DFT results

- monoclinic CdSO₄·H₂O in P2₁/c, point defect N(O), Wyckoff position 4e at (0.28, 0.1, 0.23): HSE06 (remark: further charges may be stable) transition level above valence band (+1/-1) 2.10 eV, transition level below conduction band (+1/-1) 3.53 eV
- monoclinic MgRh₄Ir₃ in C2/m: r2SCAN plasma frequency 5.75 eV, rms Fermi velocity 4.64 ×10⁵ m/s, resistivity times mean free path 7.48 ×10⁻¹⁶ Ω m², lowest plasma frequency 4.75 eV, highest plasma frequency 6.38 eV, resistivity times mean free path along best axis 6.29 ×10⁻¹⁶ Ω m²